Calculated properties

Crystal  Symmetry  Case  Functional  Remark  Result
La2Ni3CuSb4  P-4m2, tetragonal  -  DFT-r2SCAN  -  interband ε2 (3 eV) 12; interband ε2 (5 eV) 8.5
ScHfPd2  Fm-3m, cubic  -  DFT-r2SCAN  -  elastic constant (C11) 176 GPa; elastic constant (C12) 123 GPa; elastic constant (C44) 45.0 GPa
ordered Sr0.75Ca0.25Cl2  I4/mmm, tetragonal  -  DFT-HSE06  -  theoretical smallest direct gap 6.471 eV
Pd2Cd3  P-3m1, trigonal  -  SG4  -  formation energy -0.25 eV per atom
ordered AuAlSe1.5S0.5  C2, monoclinic  -  DFT-r2SCAN  -  mean electron effective mass 0.39 electron masses
Ag2CuGaSe4  I-4, tetragonal  -  DFT-r2SCAN  -  elastic constant (C11) 68.7 GPa; elastic constant (C12) 63.5 GPa; elastic constant (C13) 56.7 GPa; elastic constant (C33) 65.3 GPa; elastic constant (C44) 13.3 GPa; elastic constant (C66) 20.0 GPa
CuZn(110)/1L-MoSe2 junction  -  -  r2SCAN+rVV10  -  unrelaxed work of separation 0.707 J/m²; spacing 2.61 Å; work function of the contact 4.82 eV; change of vacuum level on adding the sheet -0.410 eV
La5Au2O2  Fmmm, orthorhombic  -  r2SCAN+rVV10  -  net spin moment (with spin-orbit coupling) 0.59 μB per formula unit
CrAs3  Im-3, cubic  -  DFT-r2SCAN  -  states at the Fermi level 0.12 per eV per atom
ordered Al0.25Ga0.75P0.5Sb0.5  C2, monoclinic  biaxial ε_∥ = -2%, (100) plane  DFT-r2SCAN  -  lowest optical phonon at the zone centre (negative if imaginary) 75.61 cm⁻¹; mean electronic relative permittivity 11.21; long-wavelength refractive index (mean over directions) 3.348
C24H12Br2F8N6O2  P-1, triclinic  -  r2SCAN+rVV10  -  mean Bader basin volume (C) 9.0 Å³; mean Bader basin volume (H) 5.8 Å³; mean Bader basin volume (O) 15.6 Å³; mean Bader basin volume (N) 14.3 Å³; mean Bader basin volume (Br) 33.8 Å³; mean Bader basin volume (F) 15.3 Å³
CaMn(CO3)2  R-3  (01-12) surface, ending in half a plane of O over half a plane of C2O2, half a plane of O and CaMn  r2SCAN+U  -  tensile surface stress averaged over directions 0.5 N/m
InSbSi2Te6  R3, rhombohedral  temperature: 300  Boltzmann equation in r2SCAN+rVV10  -  mean lattice thermal conductivity at 300 K by the Boltzmann equation in r2SCAN 1.73 W/(m K); lattice thermal conductivity in its worst direction at 300 K by the Boltzmann equation in r2SCAN 0.73 W/(m K); ratio of the best direction's lattice thermal conductivity to the worst's at 300 K by the Boltzmann equation in r2SCAN 3.07; mean width of the phonons, as a share of their frequency, at 300 K by the Boltzmann equation in r2SCAN 2.00 %; share of the lattice thermal conductivity that is tunnelling between modes at 300 K by the Boltzmann equation in r2SCAN 6.00 %
LiGaSnS4  I-4, tetragonal  -  DFT-r2SCAN  -  lowest optical phonon at the zone centre (negative if imaginary) 102.1 cm⁻¹; mean electronic relative permittivity 4.921; long-wavelength refractive index (mean over directions) 2.218; birefringence (extraordinary less ordinary index) 0.089
ordered CaZn2Ge0.5Si1.5  P-4m2, tetragonal  -  DFT-r2SCAN  -  states at the Fermi level per eV per atom of its element (Ca 3d) 0.11; states at the Fermi level per eV per atom of its element (Zn 3d) 0.011; states at the Fermi level per eV per atom of its element (Ge 4s) 0.059; states at the Fermi level per eV per atom of its element (Ge 4p) 0.28; states at the Fermi level per eV per atom of its element (Si 3p) 0.26
PdPtNi4B2  Amm2, orthorhombic  biaxial ε_∥ = +0.8%, (001) plane  OFR2  -  density of states within about 0.2 eV of the Fermi level 0.668 states/eV per atom
Zn2PtO4  P4_322, tetragonal  -  DFT-r2SCAN  -  shear modulus 59.3 GPa; Young's modulus 160 GPa; Poisson ratio 0.35; density 8.31 g/cm³; hydrostatic bulk modulus 179 GPa; universal anisotropy index 0.12
Sr3LaY2Te6  C2/m, monoclinic  -  r2SCAN+rVV10  -  volume 33.2 Å³ per atom
RhCo3Ni2Pt6  I4/mmm, tetragonal  -  PBEsol+SOC  -  density of states within about 0.4 eV of the Fermi level 1.345 states/eV per atom; largest spin moment on one atom 1.811 μB; largest orbital moment on one atom, in size 0.092 μB
InAs/AlGaSb (Al content 75%) heterojunction grown on InAs(001)  -  -  HSE06 + spin-orbit coupling  -  electron barrier from the first layer into the second 1.351 eV; hole barrier from the first layer into the second -0.337 eV; theoretical first layer's gap 0.300 eV; theoretical second layer's gap 1.313 eV
crystalline Pd3Pt/amorphous HfO2 interface, with 7 O/nm² at the interface  -  -  DFT-r2SCAN  a learned potential made the glass  work function of the parted electrode 6.398 eV; unrelaxed work of separation 1.673 J/m²
Ba3O2F  Immm, orthorhombic  -  DFT-r2SCAN  -  nearest neighbours (Ba–O) 2.67 Å; nearest neighbours (Ba–F) 2.77 Å
GaSnO(BO3)  Pnma, orthorhombic  calculated at 300 K  DFT-r2SCAN  -  frequency below which heat is carried (50%) 53 cm-1; frequency below which heat is carried (90%) 147 cm-1
La2Hf2O7(110) on PtO2(010)  -  -  r2SCAN+rVV10  -  work of separation 1.19 J/m²; shortest distance across 1.97 Å; interface dipole -2.23 eV
Nb2AuC  R3m, rhombohedral  -  DFT-r2SCAN  -  interband ε2 (0.5 eV) 28; interband ε2 (0.75 eV) 26; interband ε2 (1 eV) 31; interband ε2 (1.25 eV) 38; interband ε2 (1.5 eV) 33; interband ε2 (2 eV) 20
KMnP  P4/nmm  -  r2SCAN+rVV10  -  electron density of states mass 3.7 m_e; effective density of conduction states at 300 K 1.8e+20 per cm³; distance to the next conduction band of its spin 0.00 eV; hole mass 0.77 m_e; hole density of states mass 2.8 m_e; effective density of valence states at 300 K 1.2e+20 per cm³
Li2PaTiSe4  P2/m, monoclinic  -  DFT-r2SCAN  -  sizes of spin moments (with spin-orbit coupling, Pa) 0.91 μB; sizes of spin moments (with spin-orbit coupling, Ti) 1.33 μB
RhZn3Ga  P2_13, cubic  -  DFT-r2SCAN  -  field gradient Vzz (Ga) 8.61 ×10²¹ V/m²; field gradient's asymmetry (Ga) 0.00; quadrupole coupling size (Ga) 35.6 MHz; highest NQR line (Ga) 17.8 MHz
Y6C3TeS2  C2/m, monoclinic  -  DFT-r2SCAN  -  states at the Fermi level 0.016 per eV per atom
FeSi4As4  P1, triclinic  -  r2SCAN with HSE06 band edges  -  p type limit above valence band 0.68 eV; n type limit below conduction band -0.16 eV
FeCoAlSi  F-43m, cubic  -  DFT-r2SCAN  -  mean Bader charge (Fe) -1.05 e; mean Bader charge (Co) -1.22 e; mean Bader charge (Al) 2.23 e; mean Bader charge (Si) 0.04 e
Ca2B8O13(OH)2  P-1, triclinic  -  DFT-r2SCAN  -  mean Bader charge (Ca) 1.68 e; mean Bader charge (H) 0.61 e; mean Bader charge (B) 2.44 e; mean Bader charge (O) -1.61 e